Calculated properties

Crystal, Space group, Method, Result
triclinic C₁₂H₁₂CoN₁₀O₁₀S₂, "P1̄, no. 2", r²SCAN+rVV10, 2p orbital population per N atom (occupied states) 2.9; N 2p-band center vs. VBM (occupied states) -6.21 eV; 1s orbital population per H atom (occupied states) 0.7; H 1s-band center vs. VBM (occupied states) -7.74 eV; 3p orbital population per S atom (occupied states) 0.9; S 3p-band center vs. VBM (occupied states) -8.01 eV
Sr2MgTeO6, C2/m, r2SCAN meta-GGA, 5s orbital population per Te atom (occupied states) 0.6; Te 5s-band center vs. VBM (occupied states) -9.07 eV; 5p orbital population per Te atom (occupied states) 1.2; Te 5p-band center vs. VBM (occupied states) -5.19 eV; 2p orbital population per O atom (occupied states) 5.2; O 2p-band center vs. VBM (occupied states) -2.06 eV
tetragonal SrIn₃Ga, "I4mm, no. 107", r2SCAN meta-GGA, 4p orbital population per Ga atom (occupied states) 2.5; centre of gravity of the occupied Ga 4p states with respect to the Fermi energy -3.12 eV
C16H16O4S, P-1, r²SCAN+rVV10, 2p orbital population per C atom (occupied states) 2.7; C 2p-band center vs. VBM (occupied states) -5.24 eV; 1s orbital population per H atom (occupied states) 0.7; H 1s-band center vs. VBM (occupied states) -5.53 eV; 2p orbital population per O atom (occupied states) 4.4; O 2p-band center vs. VBM (occupied states) -4.19 eV
triclinic Ba₂MgV₂Si₄O₁₄, "P1, no. 1", r²SCAN+U, 5p orbital population per Ba atom (occupied states) 5.9; Ba 5p-band center vs. VBM (occupied states) -12.82 eV; 3d orbital population per V atom (occupied states) 3.2; V 3d-band center vs. VBM (occupied states) -2.70 eV; 3p orbital population per Si atom (occupied states) 0.9; Si 3p-band center vs. VBM (occupied states) -7.31 eV
monoclinic Na₂Mg₂US₆, "C2/m, no. 12", r2SCAN meta-GGA, 6d orbital population per U atom (occupied states) 2.9; 5f orbital population per U atom (occupied states) 2.8; U 5f-band center vs. VBM (occupied states) -1.10 eV; 3p orbital population per S atom (occupied states) 4.8; S 3p-band center vs. VBM (occupied states) -1.65 eV
monoclinic CdPdH₂F₈, "C2/m, no. 12", r²SCAN+rVV10, 4d orbital population per Cd atom (occupied states) 10; Cd 4d-band center vs. VBM (occupied states) -5.79 eV; 4d orbital population per Pd atom (occupied states) 7.5; Pd 4d-band center vs. VBM (occupied states) -3.39 eV; 1s orbital population per H atom (occupied states) 0.3; H 1s-band center vs. VBM (occupied states) -6.55 eV
monoclinic Li₅AgCl₆, "C2/m, no. 12", r2SCAN meta-GGA, 4d orbital population per Ag atom (occupied states) 9.9; Ag 4d-band center vs. VBM (occupied states) -1.68 eV; 3p orbital population per Cl atom (occupied states) 5.7; Cl 3p-band center vs. VBM (occupied states) -2.71 eV
hexagonal ErPtSn, "P6̄2m, no. 189", r2SCAN meta-GGA, 5p orbital population per Sn atom (occupied states) 2.9; centre of gravity of the occupied Sn 5p states with respect to the Fermi energy -3.36 eV
monoclinic C₅H₃NO₅, "C2/c, no. 15", r²SCAN+rVV10, 2p orbital population per N atom (occupied states) 1.8; N 2p-band center vs. VBM (occupied states) -7.59 eV
orthorhombic LaCr₂CmO₆, "Pmc2₁, no. 26", r²SCAN+U, "Cm 6d orbital occupancy per atom 1.2; ε_6d − E_VBM (Cm, occupied states) -3.73 eV; Cm 5f orbital occupancy per atom 7.1; ε_5f − E_VBM (Cm, occupied states) -1.36 eV; 2p orbital population per O atom (occupied states) 4.9; O 2p-band center vs. VBM (occupied states) -3.26 eV"
orthorhombic ordered LaGe₀.₂₅Si₀.₇₅, "Pmm2, no. 25", r2SCAN meta-GGA, 5d orbital population per La atom (occupied states) 2.2; centre of gravity of the occupied La 5d states with respect to the Fermi energy -1.95 eV; 4f orbital population per La atom (occupied states) 0.1; centre of gravity of the occupied La 4f states with respect to the Fermi energy -1.70 eV; 4s orbital population per Ge atom (occupied states) 1.3; centre of gravity of the occupied Ge 4s states with respect to the Fermi energy -8.67 eV
C14H10Cl2N2, P21/c, r²SCAN+rVV10, 3p orbital population per Cl atom (occupied states) 5.1; Cl 3p-band center vs. VBM (occupied states) -3.54 eV
hexagonal Zr₅InPb₃, "P6₃/mcm, no. 193", r2SCAN meta-GGA, 6s orbital population per Pb atom (occupied states) 1.4; centre of gravity of the occupied Pb 6s states with respect to the Fermi energy -9.10 eV; 6p orbital population per Pb atom (occupied states) 2.9; centre of gravity of the occupied Pb 6p states with respect to the Fermi energy -2.52 eV
hexagonal SrMn₂Pt₃, "P6/mmm, no. 191", r2SCAN meta-GGA, 3d orbital population per Mn atom (occupied states) 5.5; centre of gravity of the occupied Mn 3d states with respect to the Fermi energy -3.15 eV; 5d orbital population per Pt atom (occupied states) 9.2; centre of gravity of the occupied Pt 5d states with respect to the Fermi energy -3.31 eV
C16H12Cl4N2, P21/c, r²SCAN+rVV10, 2p orbital population per C atom (occupied states) 2.7; C 2p-band center vs. VBM (occupied states) -5.03 eV; 1s orbital population per H atom (occupied states) 0.7; H 1s-band center vs. VBM (occupied states) -5.64 eV; 2p orbital population per N atom (occupied states) 3.6; N 2p-band center vs. VBM (occupied states) -3.08 eV